First-principles data

We ran r²SCAN+rVV10 on amorphous Si68Y20Al12 oxynitride with 60% N (remark: a learned potential made the glass) and found that its density ρ is 3.44 g cm⁻³.
We ran PET-OMat-S (machine-learned potential) on HfTa₂Ge₂ in P4/mbm (ε = +2% along [110], all other strain components zero) and found that its ΔE vs. the undeformed cell is 5.714 meV per atom and its longitudinal stress in uniaxial tension (+) or compression (−) is 5.116 GPa.
When P63/mmc Ru2B3(10-10) on P63mc AlN(10-10) is calculated with r²SCAN+rVV10 with HSE06 band edges (remark: this method failed a lab check: a barrier's change between two metals on one substrate), the n-type SBH is 2.64 eV and the p-type SBH is 3.01 eV.
When K₃Be₂F₈ in R-3m is calculated with r2SCAN, the ΔHf is -3.05 eV atom⁻¹.